HSE06 run on Ga1 Ni2 O4 (#74) finished: net magnetic moment = 3.00 μB/formula unit
r2SCAN run on NiPtSi4 (P4/mmm) finished: magnetic moment = 0.00 μB per formula unit
LDA (VWN) run on RuCuCo (Pmm2) (remark: another spin order may be lower) finished: total spin moment = 1.51 μB per formula unit
r²SCAN+rVV10 run on CsKBr2 (Fm-3m) finished: magnetic moment = 0.00 μB/formula unit
r2SCAN run on SrGe4 (R-3m) finished: total spin moment = 0.00 μB per formula unit
LDA run on Ca1 Cl2 K1 Na1 Sb2 Se1 Y2 Zr1 (#129) finished: magnetic moment per formula unit = 0.00 μB
r²SCAN+U run on CuInGaO4 (R3m) finished: net magnetic moment = 1.00 μB/formula unit
r²SCAN+U run on Ba1 O7 Si2 V1 (#87) finished: net moment = 0.00 μB/formula unit
r²SCAN+rVV10 run on Li2HgGeSe4 (I-42m) finished: magnetic moment = 0.00 μB per formula unit
PBE run on O8 Ru1 V3 (#65) (remark: doubtful; another spin order may be lower) finished: total magnetic moment per formula unit = 0.88 μB
PBE run on B6 Nb2 Zr1 (#191) finished: magnetic moment = 0.00 μB/formula unit
PBEsol run on O6 Pb2 Ta1 Ti1 (#123) (remark: another spin order may be lower) finished: net moment = 0.55 μB/formula unit